SrAuHg4 in P-6 was studied in r2SCAN, from the Fermi surface, where its average unscreened plasma frequency equals 3.59 eV.

Within r2SCAN, from the Fermi surface, ZnGa5O8 in F-43m is found to have an average unscreened plasma frequency of 2.99 eV.